Simulation summary

## LaTe2 (space group Pma2)
r2SCAN+rVV10 results
D(EF): 0.093 per eV per atom

## Y3CAs (space group Cmcm, no. 63)
r²SCAN results
Fermi-level DOS projected onto Y 4d orbitals (per eV per Y atom): 0.64
Fermi-level DOS projected onto C 2p orbitals (per eV per C atom): 0.091
Fermi-level DOS projected onto As 4s orbitals (per eV per As atom): 0.003
Fermi-level DOS projected onto As 4p orbitals (per eV per As atom): 0.048

## HfTiAg (space group P4/nmm, no. 129)
PET-OMAD-S (machine-learned potential) results
minimum optical phonon frequency ω_min at the Γ point (imaginary modes negative): 71.90 1/cm

## KAgO (space group I4/mmm, no. 139), Ag interstitial (Ag_i)
r2SCAN with HSE06 band edges results
zero-phonon line energy E_ZPL for capture of an electron by the defect with charge +1: 1.91 eV
relaxation energy for electron capture in charge state +1: 0.29 eV
⟨ħω⟩ (e⁻ capture, initial q = +1): 29 meV
lower limit of the Huang-Rhys parameter for electron capture at q = +1: 10.1
classical barrier for electron capture by multiphonon emission at a center of charge +1: 2.26 eV
peak emission energy Eem for electron capture at charge +1 (if radiative): 1.62 eV

## K2Co(C2O4)2·6H2O (space group P21/c)
r2SCAN+U+rVV10 results
electron density-of-states effective mass: 6.6 m_0
effective DOS Nc (T = 300 K): 4.2e+20 per cm³
energy of the next same-spin conduction band above the lowest conduction band: 0.00 eV
spin splitting between the conduction band edges: 0.01 eV
mh: 14 m_0
density-of-states mass md* for holes: 11 m_0

## carbon (space group Fd-3m, no. 227), substitutional Pd dopant (Pd_C)
HSE results
(-1/-2) double acceptor level above the valence band: 4.94 eV
(-1/-2) double acceptor level below the conduction band: 0.36 eV

## Sc2NiZnC (space group P4/mmm, no. 123)
r²SCAN results
Ni quadrupolar coupling constant CQ (absolute value): 19.1 MHz
highest zero-field quadrupole resonance frequency of the Ni nuclei: 9.55 MHz
Vzz(Zn): -3.16 ×10²¹ V/m²
EFG asymmetry parameter η at the Zn site: 0.00
Zn quadrupolar coupling constant CQ (absolute value): 9.33 MHz
highest zero-field quadrupole resonance frequency of the Zn nuclei: 2.80 MHz

## Ca4PdZn3 (space group Pmm2, no. 25)
r²SCAN results
D(EF): 0.66 per eV per atom